{"formula": "trigonal Al₂SrC₂", "sg": "P3̄m1", "case": "for T = 300 K", "xc": "r²SCAN", "median free path (heat carriers) [nm]": 72, "median speed (heat carriers) [km/s]": 4.4, "median lifetime (heat carriers) [ps]": 19}
{"formula": "orthorhombic Sn₂Pd₃Ni", "sg": "Ibam", "case": "119Sn Mössbauer spectroscopy", "xc": "r²SCAN", "isomer shift against CaSnO3 or SnO2 (Sn) [mm/s]": 1.69, "quadrupole splitting (Sn) [mm/s]": 0.63, "field gradient Vzz (Sn) [×10²¹ V/m²]": -7.56, "field gradient's asymmetry (Sn)": 0.11}
{"formula": "orthorhombic YRb₂Cl₅", "sg": "Pnma", "xc": "r2SCAN+rVV10", "calculated least direct gap [eV]": 5.34}
{"formula": "hexagonal calcium metaantimonate", "sg": "P6₃/mcm", "xc": "r2SCAN+U, scaled to measurement", "energy of Mn²⁺'s emission from r2SCAN+U [eV]": 2.38}
{"formula": "orthorhombic Au₂Ag₃Y₂", "sg": "Cmmm", "xc": "r²SCAN", "electrons per atom (filled shells, Y 4d)": 2.1, "band centre from the Fermi level (filled shells, Y 4d) [eV]": -2.85, "electrons per atom (filled shells, Ag 4d)": 9.8, "band centre from the Fermi level (filled shells, Ag 4d) [eV]": -4.94, "electrons per atom (filled shells, Au 5d)": 9.6, "band centre from the Fermi level (filled shells, Au 5d) [eV]": -5.33}
{"formula": "tetragonal Sn₂Mg₄Ba", "sg": "P4₂/mnm", "xc": "r²SCAN", "mean Bader charge (Ba) [e]": 1.22, "mean Bader charge (Mg) [e]": 1.10, "mean Bader charge (Sn) [e]": -2.81}
{"formula": "Ba2Sr2Ca2H7Cl4F", "sg": "Pccm", "case": "(120) surface", "xc": "r²SCAN", "surface energy [J/m2]": 0.49}
{"formula": "monoclinic YLa₂Rb₃O₆", "sg": "C2/m", "xc": "r2SCAN shifted to the HSE06 gap", "refractive index at long wavelengths": 1.84, "electronic permittivity": 3.39, "refractive index at 589 nm": 1.87, "birefringence at long wavelengths": 0.074, "birefringence at 589 nm": 0.080, "Abbe number": 38}